DFT results

crystal	symmetry	method	remark	result
Sr2STe	P4/mmm	r2SCAN meta-GGA	-	conventional cell volume (4 atoms) 132.1 Å³
CaCuSn3	Cmmm	r2SCAN meta-GGA	-	unit cell volume (20 atoms) 499.6 Å³
HfNbIr2O8	C2/m	DFT (PBEsol)	-	volume of the unit cell 270.8 Å³; number of formula units Z 2
Ca2PF	Pmmn	r2SCAN meta-GGA	-	unit cell volume 170.5 Å³; number of formula units Z 2
Sr2MgBiP	Cmc21	PET-OMat-S (machine-learned potential)	-	unit cell volume (20 atoms) 630.1 Å³
SrAg2GeS2Se2	P21212	PET-OMAD-S (machine-learned potential)	-	unit cell volume 372.1 Å³; number of atoms in the cell 16
CsRbK2ZnSb2	R3m	r2SCAN meta-GGA	-	volume of the conventional unit cell (hexagonal axes, Z = 3) 993.1 Å³; volume per atom 47.29 Å³
Na3AuSe2	R-3c	r2SCAN+rVV10	-	cell volume V (hexagonal axes, Z = 6) 907.9 Å³
TaNbNi2B2	Pmn21	DFT (PBE)	-	cell volume V 132.8 Å³; number of atoms in the cell 12; volume per atom 11.07 Å³
Zr2PtNiSn2	R3m	DFT (PBE)	-	unit cell volume (hexagonal axes, Z = 3) 372.4 Å³; volume per atom 20.69 Å³
Sn6CSi3	R3m	r2SCAN meta-GGA	doubtful: this method may have relaxed the cell to another structure than the given one	conventional cell volume (hexagonal axes, Z = 3) 801.2 Å³; volume per atom 26.71 Å³
AgZn2InS4	I-42m	r2SCAN meta-GGA	-	volume of the unit cell (Z = 2) 350.4 Å³